Calculated properties

According to vdW-DF3-opt2, tetragonal ZrTe (space group P4/nmm, #129) has a volume of the conventional unit cell of 98.93 Å³ and a number of formula units Z of 2. At the r2SCAN+D3(BJ) level, MgSnO2 (space group I4mm) shows a volume of the conventional unit cell (8 atoms) of 133.6 Å³ and a volume per atom of 16.70 Å³.